{"formula": "orthorhombic Ga1 Mg2 Pd3", "sg": "Cmmm, no. 65", "xc": "r2SCAN", "number of 4d electrons per palladium atom in filled states": 9.5, "band center ε_4d − EF of occupied Pd states [eV]": -3.42, "number of 4s electrons per gallium atom in filled states": 1.2, "band center ε_4s − EF of occupied Ga states [eV]": -7.21, "number of 4p electrons per gallium atom in filled states": 2.5, "band center ε_4p − EF of occupied Ga states [eV]": -3.63}
{"formula": "tetragonal Sc1 Te4", "sg": "P4/mcc, no. 124", "xc": "r2SCAN+rVV10", "number of 3d electrons per scandium atom in filled states": 1.8, "band center ε_3d − EF of occupied Sc states [eV]": -1.98, "number of 5s electrons per tellurium atom in filled states": 1.9, "band center ε_5s − EF of occupied Te states [eV]": -10.96, "number of 5p electrons per tellurium atom in filled states": 4.2, "band center ε_5p − EF of occupied Te states [eV]": -2.57}
{"formula": "monoclinic Ni1 O6 Pt1 Tl2", "sg": "C2/m, no. 12", "xc": "r2SCAN+U", "number of 6s electrons per thallium atom in filled states": 0.9, "band center ε_6s − EF of occupied Tl states [eV]": -5.77, "number of 6p electrons per thallium atom in filled states": 0.7, "band center ε_6p − EF of occupied Tl states [eV]": -4.04, "number of 3d electrons per nickel atom in filled states": 8.2, "band center ε_3d − EF of occupied Ni states [eV]": -3.45}
{"formula": "tetragonal As4 Cl2 Cu4 La5 O4", "sg": "I4/mmm, no. 139", "xc": "r2SCAN", "number of 3p electrons per chlorine atom in filled states": 5.4, "band center ε_3p − EF of occupied Cl states [eV]": -4.24}
{"formula": "tetragonal Rh1 Ti3 Zn2", "sg": "P4mm, no. 99", "xc": "r2SCAN", "number of 3d electrons per titanium atom in filled states": 3.0, "band center ε_3d − EF of occupied Ti states [eV]": -1.61, "number of 4d electrons per rhodium atom in filled states": 8.5, "band center ε_4d − EF of occupied Rh states [eV]": -3.10, "number of 3d electrons per zinc atom in filled states": 9.9, "band center ε_3d − EF of occupied Zn states [eV]": -7.37}
{"formula": "triclinic C12H12AuClF6N3P", "sg": "P-1, no. 2", "xc": "r2SCAN+rVV10", "number of 2p electrons per fluorine atom in filled states": 5.6, "centroid of the occupied F 2p PDOS (E_VBM = 0) [eV]": -4.90}
{"formula": "rhombohedral Co3 Zn2", "sg": "R-3m, no. 166", "xc": "r2SCAN", "number of 3d electrons per cobalt atom in filled states": 7.8, "band center ε_3d − EF of occupied Co states [eV]": -2.66, "number of 3d electrons per zinc atom in filled states": 10, "band center ε_3d − EF of occupied Zn states [eV]": -7.95}
{"formula": "orthorhombic Ag2 Cl2 I1", "sg": "Immm, no. 71", "xc": "r2SCAN+rVV10", "number of 4d electrons per silver atom in filled states": 9.7, "band center ε_4d − EF of occupied Ag states [eV]": -3.19, "number of 5p electrons per iodine atom in filled states": 5.2, "band center ε_5p − EF of occupied I states [eV]": -2.64, "number of 3p electrons per chlorine atom in filled states": 5.6, "band center ε_3p − EF of occupied Cl states [eV]": -2.89}
{"formula": "monoclinic La8 Mg1 Y2", "sg": "C2/m, no. 12", "xc": "r2SCAN", "number of 5d electrons per lanthanum atom in filled states": 2.4, "band center ε_5d − EF of occupied La states [eV]": -0.90, "number of 4f electrons per lanthanum atom in filled states": 0.1, "band center ε_4f − EF of occupied La states [eV]": -0.53, "number of 4d electrons per yttrium atom in filled states": 1.8, "band center ε_4d − EF of occupied Y states [eV]": -0.83}
{"formula": "orthorhombic Ag6 Al1 Mg5", "sg": "Immm, no. 71", "xc": "r2SCAN", "number of 4d electrons per silver atom in filled states": 9.9, "band center ε_4d − EF of occupied Ag states [eV]": -5.54, "number of 3p electrons per aluminum atom in filled states": 3.2, "band center ε_3p − EF of occupied Al states [eV]": -3.26}
{"formula": "orthorhombic O4 Rb2 Se1", "sg": "Pnma, no. 62", "xc": "r2SCAN", "number of 4p electrons per rubidium atom in filled states": 6.0, "centroid of the occupied Rb 4p PDOS (E_VBM = 0) [eV]": -8.27, "number of 4p electrons per selenium atom in filled states": 1.4, "centroid of the occupied Se 4p PDOS (E_VBM = 0) [eV]": -4.68, "number of 2p electrons per oxygen atom in filled states": 5.0, "centroid of the occupied O 2p PDOS (E_VBM = 0) [eV]": -1.63}
{"formula": "hexagonal Ba1 Ga9 Mn2", "sg": "P6/mmm, no. 191", "xc": "r2SCAN", "number of 4p electrons per gallium atom in filled states": 2.1, "band center ε_4p − EF of occupied Ga states [eV]": -3.48}
{"formula": "hexagonal Cs1 Eu1 O2", "sg": "P63/mmc, no. 194", "xc": "r2SCAN", "number of 2p electrons per oxygen atom in filled states": 5.0, "centroid of the occupied O 2p PDOS (E_VBM = 0) [eV]": -2.13}
{"formula": "triclinic C6H7CdI2NO", "sg": "P-1, no. 2", "xc": "r2SCAN+rVV10", "number of 2p electrons per carbon atom in filled states": 2.7, "centroid of the occupied C 2p PDOS (E_VBM = 0) [eV]": -5.03, "number of 2p electrons per oxygen atom in filled states": 4.7, "centroid of the occupied O 2p PDOS (E_VBM = 0) [eV]": -3.57, "number of 5p electrons per iodine atom in filled states": 5.6, "centroid of the occupied I 5p PDOS (E_VBM = 0) [eV]": -1.00}
{"formula": "cubic Ga1 Pt1 Zr6", "sg": "Pm-3, no. 200", "xc": "r2SCAN", "number of 4d electrons per zirconium atom in filled states": 3.1, "band center ε_4d − EF of occupied Zr states [eV]": -1.38, "number of 5d electrons per platinum atom in filled states": 8.8, "band center ε_5d − EF of occupied Pt states [eV]": -3.57, "number of 4s electrons per gallium atom in filled states": 1.2, "band center ε_4s − EF of occupied Ga states [eV]": -6.65}
{"formula": "monoclinic Au1 Pd6 Sb2", "sg": "C2/m, no. 12", "xc": "r2SCAN", "number of 4d electrons per palladium atom in filled states": 9.4, "band center ε_4d − EF of occupied Pd states [eV]": -2.91, "number of 5d electrons per gold atom in filled states": 9.7, "band center ε_5d − EF of occupied Au states [eV]": -4.31, "number of 5s electrons per antimony atom in filled states": 1.6, "band center ε_5s − EF of occupied Sb states [eV]": -10.18}
{"formula": "NaTl3Pa2Te6", "sg": "C2/m", "xc": "r2SCAN+rVV10", "number of 5s electrons per tellurium atom in filled states": 1.7, "centroid of the occupied Te 5s PDOS (E_VBM = 0) [eV]": -10.81, "number of 5p electrons per tellurium atom in filled states": 4.4, "centroid of the occupied Te 5p PDOS (E_VBM = 0) [eV]": -2.31}
{"formula": "hexagonal Mg14 V1 Zn1", "sg": "P-6m2, no. 187", "xc": "r2SCAN", "number of 3d electrons per vanadium atom in filled states": 4.2, "band center ε_3d − EF of occupied V states [eV]": -1.05, "number of 3d electrons per zinc atom in filled states": 10, "band center ε_3d − EF of occupied Zn states [eV]": -7.36}
{"formula": "tetragonal Ge3 Rh4 Ta1 Y2", "sg": "P-4m2, no. 115", "xc": "r2SCAN", "number of 4s electrons per germanium atom in filled states": 1.3, "band center ε_4s − EF of occupied Ge states [eV]": -9.56, "number of 4p electrons per germanium atom in filled states": 2.9, "band center ε_4p − EF of occupied Ge states [eV]": -3.70}
{"formula": "tetragonal Ba1 Ga1 Ir1 Mg2", "sg": "P4/mmm, no. 123", "xc": "r2SCAN", "number of 4p electrons per gallium atom in filled states": 2.9, "band center ε_4p − EF of occupied Ga states [eV]": -2.31}
{"formula": "cubic Al2 Te4 Zn1", "sg": "Fd-3m, no. 227", "xc": "r2SCAN+rVV10", "number of 3d electrons per zinc atom in filled states": 10, "centroid of the occupied Zn 3d PDOS (E_VBM = 0) [eV]": -7.11, "number of 3p electrons per aluminum atom in filled states": 1.9, "number of 5s electrons per tellurium atom in filled states": 1.7, "centroid of the occupied Te 5s PDOS (E_VBM = 0) [eV]": -10.96, "number of 5p electrons per tellurium atom in filled states": 4.5}
{"formula": "tetragonal Cs1 H1 Rb2 Te1", "sg": "P4/mmm, no. 123", "xc": "r2SCAN+rVV10", "number of 5s electrons per tellurium atom in filled states": 1.8, "centroid of the occupied Te 5s PDOS (E_VBM = 0) [eV]": -8.95, "number of 5p electrons per tellurium atom in filled states": 5.3, "centroid of the occupied Te 5p PDOS (E_VBM = 0) [eV]": -0.48}
{"formula": "rhombohedral As1 Ba2 P1 Pd6", "sg": "R-3m, no. 166", "xc": "r2SCAN", "number of 5p electrons per barium atom in filled states": 6.0, "band center ε_5p − EF of occupied Ba states [eV]": -13.65, "number of 4d electrons per palladium atom in filled states": 9.4, "band center ε_4d − EF of occupied Pd states [eV]": -2.88, "number of 4s electrons per arsenic atom in filled states": 1.6, "band center ε_4s − EF of occupied As states [eV]": -11.91}
{"formula": "NiIrTe6", "sg": "R-3", "xc": "r2SCAN", "number of 5p electrons per tellurium atom in filled states": 4.1, "band center ε_5p − EF of occupied Te states [eV]": -3.52}
{"formula": "tetragonal Au1 Ca5 Pd4", "sg": "P4/mmm, no. 123", "xc": "r2SCAN", "number of 4d electrons per palladium atom in filled states": 9.7, "band center ε_4d − EF of occupied Pd states [eV]": -2.69, "number of 5d electrons per gold atom in filled states": 9.9, "band center ε_5d − EF of occupied Au states [eV]": -4.76}
{"formula": "monoclinic Na3NpO4(OH)2·2H2O", "sg": "P21/c, no. 14", "xc": "r2SCAN", "number of 1s electrons per hydrogen atom in filled states": 0.3, "centroid of the occupied H 1s PDOS (E_VBM = 0) [eV]": -6.34}
{"formula": "monoclinic Cu2 F8 Mg1", "sg": "P21/c, no. 14", "xc": "r2SCAN", "number of 3d electrons per copper atom in filled states": 8.8, "centroid of the occupied Cu 3d PDOS (E_VBM = 0) [eV]": -2.41, "number of 2p electrons per fluorine atom in filled states": 5.6, "centroid of the occupied F 2p PDOS (E_VBM = 0) [eV]": -2.53}
{"formula": "tetragonal As4 S1 Sc5", "sg": "I4/m, no. 87", "xc": "r2SCAN", "number of 3p electrons per sulfur atom in filled states": 4.8, "band center ε_3p − EF of occupied S states [eV]": -4.95}
{"formula": "orthorhombic Bi1 C1 Ga1 La4", "sg": "Cmcm, no. 63", "xc": "r2SCAN", "number of 5d electrons per lanthanum atom in filled states": 1.9, "number of 4f electrons per lanthanum atom in filled states": 0.2, "band center ε_4f − EF of occupied La states [eV]": -1.39, "number of 4s electrons per gallium atom in filled states": 1.3, "band center ε_4s − EF of occupied Ga states [eV]": -5.51, "number of 4p electrons per gallium atom in filled states": 2.4}
{"formula": "trigonal As1 Br2 Ir1", "sg": "P3m1, no. 156", "xc": "r2SCAN+rVV10", "number of 4p electrons per bromine atom in filled states": 5.2, "centroid of the occupied Br 4p PDOS (E_VBM = 0) [eV]": -2.56}
{"formula": "triclinic C15H19IN2O2S", "sg": "P-1, no. 2", "xc": "r2SCAN+rVV10", "number of 2p electrons per nitrogen atom in filled states": 3.3, "centroid of the occupied N 2p PDOS (E_VBM = 0) [eV]": -6.43, "number of 3p electrons per sulfur atom in filled states": 1.4, "centroid of the occupied S 3p PDOS (E_VBM = 0) [eV]": -7.88, "number of 5p electrons per iodine atom in filled states": 5.7, "centroid of the occupied I 5p PDOS (E_VBM = 0) [eV]": -0.40}
{"formula": "orthorhombic Au5 Nb1 Pd6", "sg": "Cmmm, no. 65", "xc": "r2SCAN", "number of 4d electrons per niobium atom in filled states": 3.9, "band center ε_4d − EF of occupied Nb states [eV]": -3.44, "number of 4d electrons per palladium atom in filled states": 9.3, "band center ε_4d − EF of occupied Pd states [eV]": -2.76, "number of 5d electrons per gold atom in filled states": 9.7, "band center ε_5d − EF of occupied Au states [eV]": -4.37}